Computed values

r2SCAN run on TbTmS4 (space group Cm) finished: conventional cell volume = 270.5 Å³, number of formula units Z = 2
r2SCAN+U run on Na2CrF4 (space group P4/mmm) finished: cell volume (7 atoms) = 95.76 Å³
r2SCAN+SOC run on Nb3Te4 (space group P63/m) finished: unit cell volume (Z = 2) = 370.8 Å³
r2SCAN run on Tl2PuCl6 (space group P-3m1) finished: volume of the conventional unit cell (Z = 1) = 268.7 Å³
r2SCAN run on Ti5V7 (space group P-3m1) finished: volume of the conventional unit cell (12 atoms) = 180.1 Å³
optB88-vdW run on AlIrAgCu (space group P3m1) finished: volume of the conventional unit cell (Z = 1) = 59.27 Å³
PBEsol run on V7W5 (space group Cmmm) finished: conventional cell volume (Z = 2) = 337.8 Å³
r2SCAN+rVV10 run on rhombohedral As2Te3 finished: volume of the conventional unit cell (hexagonal axes, Z = 3) = 425.1 Å³
PBEsol run on hcp Pb finished: unit cell volume (2 atoms) = 59.89 Å³
PBE run on SnO2 (space group P42/nmc) finished: unit-cell volume (6 atoms) = 71.43 Å³
r2SCAN run on colquiriite-type LiSrGaF6 finished: conventional cell volume (Z = 2) = 237.8 Å³
r2SCAN run on HfZr2NbO8 (space group Amm2) finished: conventional cell volume (24 atoms) = 266.0 Å³, volume per atom = 11.08 Å³
SCAN run on CsCl-type YIr finished: unit cell volume = 39.20 Å³, number of atoms in the cell = 2
MS0 run on CdSrMgMoO6 (space group F-43m) finished: cell volume = 482.4 Å³, number of atoms in the cell = 40
r2SCAN+rVV10 run on LaMgPd (space group P-62m) finished: cell volume (9 atoms) = 213.3 Å³
optB88-vdW run on PtGeS (space group P213) finished: cell volume V (Z = 4) = 213.1 Å³
r2SCAN+rVV10 run on GaTaCl6 (space group R-3) finished: unit-cell volume (hexagonal axes) = 634.8 Å³, number of atoms in the cell = 24
r2SCAN+rVV10 run on K2Zn3As3 (space group P-62m) finished: unit cell volume = 231.1 Å³, number of atoms in the cell = 8
PBE run on Si2CGe (space group P-4m2) finished: unit cell volume (Z = 1) = 61.15 Å³, volume per atom = 15.29 Å³
RPBE run on A15 Nb3Pb (space group Pm-3n) finished: unit cell volume = 157.8 Å³, number of formula units Z = 2
r2SCAN+rVV10 run on BaPd2Sb2 (space group P4/mmm) finished: cell volume V = 126.9 Å³, number of formula units Z = 1
LDA run on AuO2 (space group I41/amd) finished: cell volume = 163.9 Å³, number of formula units Z = 4, volume per atom = 13.66 Å³
GFN1-xTB (tight binding) run on Al5P2As3 (space group I-4m2) finished: cell volume = 430.6 Å³, number of formula units Z = 2
r2SCAN run on Cr3Fe3Si2P (space group P-62m) finished: unit cell volume (9 atoms) = 107.7 Å³
PET-OMat-S (machine-learned potential) run on Sn2SiGe5 (space group Cm) finished: unit cell volume = 420.1 Å³, number of formula units Z = 2
PET-OMAD-S (machine-learned potential) run on MgSnN2 (space group P3m1) finished: unit cell volume (Z = 1) = 56.17 Å³
PBE run on ordered InP0.5As0.5 (space group P-4m2) finished: cell volume = 223.1 Å³, number of atoms in the cell = 8, volume per atom = 27.88 Å³
r2SCAN+U run on Ba2Cu(PO4)2 (space group C2/m) finished: unit-cell volume = 416.8 Å³, number of atoms in the cell = 26
SevenNet-l3i5+D3(BJ) (machine-learned potential) run on Ga4TeSe2S (space group P3m1) finished: volume of the conventional unit cell = 203.5 Å³, number of formula units Z = 1
r2SCAN run on Sc2RuCo (space group Fm-3m) finished: cell volume (Z = 4) = 249.8 Å³
r2SCAN+rVV10 run on PbZr3O2 (space group C2/m) finished: cell volume = 423.4 Å³, number of atoms in the cell = 24, volume per atom = 17.64 Å³
r2SCAN+U+rVV10 run on Cu2FeBr6 (space group C2/c) finished: unit cell volume (Z = 4) = 996.8 Å³, volume per atom = 27.69 Å³